Calculated properties

Mg5TeSe4 (#71), (100) plane strained biaxially by +2% by CHGNet 0.3.0 (machine-learned potential) -> average volume per atom 22.4 A^3/atom
BaCa3Rh (#221) by r2SCAN meta-GGA -> average volume per atom 36.9 A^3/atom
In5As2Sb3 (#71) by r2SCAN meta-GGA -> average volume per atom 26.1 A^3/atom
TiCuSi (#62) by r2SCAN meta-GGA -> average volume per atom 13.6 A^3/atom
Hf2Sn2O (#123) by BEEF-vdW -> average volume per atom 20.0 A^3/atom
CdZn3SeTe3 (#160) by HISS -> average volume per atom 28.4 A^3/atom
YNiB4 (Pbam) by r2SCAN meta-GGA -> average volume per atom 9.6 A^3/atom
GaAl3N3As (Pm) by r2SCAN meta-GGA -> average volume per atom 13.2 A^3/atom
Ga2Se2S (#44) by r²SCAN+rVV10 -> average volume per atom 23.7 A^3/atom
Ti2Rh2CoNi3 (#69) by MACE-MPA-0 (machine-learned potential) -> average volume per atom 12.8 A^3/atom
BaCa3Pt (#2) by r²SCAN+rVV10 -> average volume per atom 40.3 A^3/atom
TaH (#66) by PET-OMAD-S (machine-learned potential) -> average volume per atom 10.0 A^3/atom
SrRh4Ge6 (#121) by r2SCAN meta-GGA -> average volume per atom 17.9 A^3/atom
AgSc15O16(SeO3)8 (P1) by r2SCAN meta-GGA -> average volume per atom 13.5 A^3/atom
Mg5ZnTe6 (#162), uniaxial strain ∥ [0001]: +1% by r²SCAN+rVV10 -> average volume per atom 25.7 A^3/atom
KNaSrBr4 (#74) by r²SCAN+rVV10 -> average volume per atom 34.0 A^3/atom
MoFe4Rh (#216) by r2SCAN meta-GGA -> average volume per atom 12.6 A^3/atom
Sr2Pt3ZnAs4 (P-4m2) by r2SCAN meta-GGA -> average volume per atom 20.1 A^3/atom
PbFe3O(PO4)3 (P21/m) by r²SCAN+U -> average volume per atom 12.5 A^3/atom
Rh3Ir (#221), uniaxial strain ∥ [001]: -3% by optB88-vdW -> average volume per atom 14.0 A^3/atom
LiHoO2 (#14) by r2SCAN meta-GGA -> average volume per atom 12.7 A^3/atom
NbSbO5 (#15), random alloy by r2SCAN meta-GGA -> average volume per atom 11.8 A^3/atom
AuSb (Cm) by r2SCAN meta-GGA -> average volume per atom 23.5 A^3/atom
Sc5Ag2 (#72) by r2SCAN meta-GGA -> average volume per atom 22.3 A^3/atom